DFT results

DFT (PBEsol) predicts that the titanium tin oxide TiSnO4 [I41md, no. 109] has a unit cell volume (Z = 4) of 270.7 Å³.
HSE06 hybrid DFT gives intermetallic HfZn5 [Cmmm, no. 65] a unit cell volume (Z = 2) of 191.8 Å³ and a volume per atom of 15.98 Å³.
mBEEF predicts that intermetallic CdZrCu4 [F-43m, no. 216] has a cell volume (24 atoms) of 341.2 Å³.
DFT-LDA gives Sn3Ge4Si3 [Cm] a cell volume V (20 atoms) of 478.8 Å³.
r2SCAN+rVV10 predicts that AgCo2GaSe4 [Pmn21] has a unit cell volume (16 atoms) of 362.1 Å³.
MACE-MPA-0+D3(BJ) (machine-learned potential) predicts that spinel zinc gallium oxide [Fd-3m, no. 227] has a unit cell volume of 594.1 Å³ and a number of atoms in the cell of 56.
HSE06 hybrid DFT gives the lanthanum rhodium platinum boride LaRh2PtB [P4/mmm, no. 123] a conventional cell volume (Z = 1) of 78.40 Å³.
MACE-MPA-0 (machine-learned potential) gives intermetallic AlPd3 [R-3m, no. 166] a unit cell volume (hexagonal axes) of 180.6 Å³ and a number of atoms in the cell of 12.